compound	space group	system	method	Seebeck coefficient with 10¹⁹ electrons per cm³ at 300 K, with scattering in proportion to the density of states [μV/K]	Seebeck coefficient with 10¹⁹ holes per cm³ at 300 K, with scattering in proportion to the density of states [μV/K]
gallium phosphide	P42/mnm	temperature: 300, bands: hse06, doping: 19	Boltzmann transport with scattering in proportion to the density of states (r2SCAN's bands fitted to HSE06's, without spin-orbit coupling)	-154	270